Calculated properties

Q: What does hybrid DFT (HSE06) give for Li₂HgPbO₄ (space group I4̄2m)?
A: The volume of the unit cell (Z = 2) is 215.3 Å³.